## rhombohedral K1 Pr1 Te2 (R$\bar{3}$m, no. 166)
r²SCAN+rVV10 results
band centre from the valence band top (filled shells, Te 5p): -1.48 eV

## monoclinic Cl6 Mg1 Na1 Ti1 (C2/c, no. 15)
r²SCAN+U results
theoretical least direct gap: 1.71 eV

## Ta$_{2}$C on an AlN(0001) substrate
DFT (r2SCAN) results
interface energy: 1.83 J/m²

## cubic ordered Ta$_{0.5}$Nb$_{0.5}$ (Pm$\bar{3}$m, no. 221), spin-orbit: if heavy
the Boltzmann equation for a metal (on r²SCAN's electron-phonon coupling, with PBEsol's spin-orbit correction) results
phonon-limited resistivity at 300 K in r2SCAN, with any correction for spin-orbit coupling: 17.31 μΩ cm
phonon-limited resistivity at 300 K along the best direction: 17.31 μΩ cm
ratio of the highest to the lowest resistivity by direction: 1.00
mean free path of electrons at 300 K in r2SCAN, with any correction for spin-orbit coupling: 2.7 nm
Drude lifetime of the electrons at 300 K in r2SCAN, with any correction for spin-orbit coupling: 3.7 fs
resistivity at 300 K of a square wire 8 nm wide in r2SCAN, with any correction for spin-orbit coupling: 22.6 μΩ cm

## hexagonal MoTe$_{2}$(0001) covered by CaZn$_{2}$P$_{2}$(0001)
r²SCAN+rVV10 with HSE06 band edges results
valence offset (film less substrate): 0.53 eV
conduction offset (film less substrate): 0.82 eV

## PuNi3-type GdCo$_{3}$
DFT (r2SCAN) results
magnetic moment: 0.8 μB/atom
experiment: saturation moment per atom = 0.55 μB

## La3ONS2 (C2/m), C on N's site
hybrid DFT (HSE06) results
transition level above valence band (+2/+1): 0.73 eV
transition level below conduction band (+2/+1): 2.20 eV
transition level above valence band (+1/0): 1.16 eV
transition level below conduction band (+1/0): 1.77 eV
transition level above valence band (0/-1): 1.84 eV
transition level below conduction band (0/-1): 1.09 eV

## monoclinic As3 Bi1 S6 (P2$_{1}$/m, no. 11), two-dimensional structure, 2 monolayers
DFT (LDA) results
surface electron affinity: 4.5 eV

## MgGeAs$_{2}$(110) covered by WS$_{2}$(0001)
r²SCAN+rVV10 with HSE06 band edges results
valence offset (film less substrate): -0.08 eV
conduction offset (film less substrate): -0.09 eV

## amorphous B73H27 at 2.136 g/cm³
r²SCAN+rVV10 results
remark: a learned potential made the glass; the glass is under strong stress; the alloy has partly unmixed; this method failed its lab check; its conductivities tend to be low
Allen-Feldman thermal conductivity at 300 K: 1.11 W/(m K)
thermal diffusivity at 300 K: 0.430 mm²/s

## hexagonal ordered W$_{0.25}$Mo$_{0.75}$Se$_{2}$ (P$\bar{6}$m2, no. 187), at a temperature of 600 K
r²SCAN+rVV10 results
cubic forces at classical thermal displacements percent of harmonic: 18
four phonon percent of heat carrying phonons scattering: 3
tunnelling percent of conductivity: 0.00

## HgCd4SeTe4 (R3m), +1.5% biaxial strain in the (0001) plane
DFT (LDA) results
remark: doubtful: the gap is so narrow that the bands may be crossed or inverted
theoretical band gap: 0.1 eV

## Pu2C3-type Gd$_{2}$C$_{3}$
DFT (r2SCAN) results
bulk modulus: 117 GPa

## orthorhombic Na2 Ni1 O2 (Cmc2$_{1}$, no. 36)
r²SCAN and r²SCAN+U results
largest Pockels coefficient: 1.56 pm/V
largest n3r: 13.4 pm/V
largest n3r over the permittivity along the field: 1.60 pm/V

## trigonal Hf1 Ir9 Nb2 (P$\bar{3}$m1, no. 164)
DFT-PBEsol results
volume: 15 Å³/atom

## monoclinic K2 Pu1 Sb1 Te4 (P2/m, no. 10)
r²SCAN+rVV10 shifted to the HSE06 gap results
theoretical onset above band gap: 0.29 eV
onset of direct absorption at 10 per μm: 2.62 eV
direct absorption at 589 nm: 4.4 per μm
efficiency of an ideal solar cell 0.5 μm thick by direct absorption: 21.4 %

## monoclinic Mg1 Pd4 Sn5 (C2/m, no. 12)
DFT (r2SCAN) results
states at the Fermi level: 0.35 per eV per atom

## VCo3 (P63/mmc)
revPBE results
spin moment of V: 0.00 μB
spin moment of Co: 0.00 μB

## hexagonal Ge1 Sn1 Sr1 (P6$_{3}$/mmc, no. 194), Sn-119 Mossbauer data
DFT (r2SCAN) results
isomer shift against CaSnO3 or SnO2 (Sn): 2.05 mm/s
quadrupole splitting (Sn): 0.84 mm/s
field gradient Vzz (Sn): -10.2 ×10²¹ V/m²
field gradient's asymmetry (Sn): 0.00

## K$_{2}$Se(110) covered by Sb(0001)
r²SCAN+rVV10 results
shortest distance across: 3.06 Å
interface dipole: 1.42 eV

## tetragonal Bi1 In1 Y1 (I4/mmm, no. 139)
r²SCAN+rVV10 results
permittivity at 633 nm (ε1): -6.1
permittivity at 633 nm (ε2): 22

## AgBiSCl2 (Cmcm), holes
HSE06 with spin–orbit coupling results
Seebeck coefficient at 900 K (doping 1e+18 per cm³): 746 μV/K
Seebeck coefficient at 900 K (doping 1e+19 per cm³): 548 μV/K
Seebeck coefficient at 900 K (doping 1e+20 per cm³): 352 μV/K
Seebeck coefficient at 900 K (doping 1e+21 per cm³): 169 μV/K

## monoclinic P2 S3 Sc6 (C2/m, no. 12)
DFT (r2SCAN) results
resistivity times mean free path along worst axis: 25.4 ×10⁻¹⁶ Ω m²

## orthorhombic Ga1 O4 Ta1 (Cmmm, no. 65), (010) slab, top layer O, then GaTaO$_{2}$, from the bulk band edges
hybrid DFT (HSE06) results
surface electron affinity: 4.7 eV

## monoclinic K1 O5 Ti1 U1 (C2/c, no. 15)
r²SCAN+U shifted to the HSE06 gap results
refractive index at long wavelengths: 1.91
electronic permittivity: 3.66
refractive index at 589 nm: 1.96
birefringence at long wavelengths: 0.063
birefringence at 589 nm: 0.068
Abbe number: 30

## tetragonal Al1 Ni1 Ta4 (P4/mcc, no. 124)
DFT (r2SCAN) results
bulk modulus: 204 GPa

## La2Pd5Zn2 (P4/mmm)
DFT (r2SCAN) results
nearest neighbours (Pd–Zn): 2.51 Å
nearest neighbours (Zn–Zn): 2.51 Å
nearest neighbours (La–Pd): 2.99 Å
nearest neighbours (Pd–Pd): 2.99 Å
nearest neighbours (La–Zn): 3.27 Å

## C16H11NO2 (P-1)
hybrid DFT (HSE06) results
theoretical band gap: 3.1 eV

## glassy O$_{45.45}$Si$_{36.36}$N$_{18.18}$, Si-site Pt (Pt$_\text{Si}$)
hybrid DFT (HSE06) results
remark: this method missed its lab check in oxides; a learned potential made the glass; HSE06 spreads holes too much in silica; only 3 of 6 sites gave a value
standard deviation over sites of the vertical level above valence band (charge +1 to 0): 0.75 eV
standard deviation over sites of the vertical level above valence band (charge -1 to 0): 0.56 eV

## orthorhombic Al5 Cu6 Zn1 (Immm, no. 71)
DFT (r2SCAN) results
field gradient Vzz (Zn): -0.46 ×10²¹ V/m²
field gradient's asymmetry (Zn): 0.68
quadrupole coupling size (Zn): 1.35 MHz
highest NQR line (Zn): 0.378 MHz

## hexagonal C2 In1 Zn1 Zr4 (P$\bar{6}$m2, no. 187), (11$\bar{2}$0) slab, film 8.3 angstroms in thickness
hybrid DFT (HSE06) results
density of states within about 0.2 eV of the Fermi level: 0.524 states/eV per atom

## K4CdBr6 (R-3c)
r²SCAN+rVV10 results
elastic constant (C11): 30.0 GPa
elastic constant (C12): 12.9 GPa
elastic constant (C13): 11.1 GPa
elastic constant (C33): 34.7 GPa
elastic constant (C44): 11.3 GPa
elastic constant (C14): 0.6 GPa